Computed values

Crystal & Space group & Functional & Mean imaginary part of the interband dielectric function from 800 to 2500 nm \\
\hline
YScZn2Sn2 & P63/mmc & DFT (r2SCAN) & 24 \\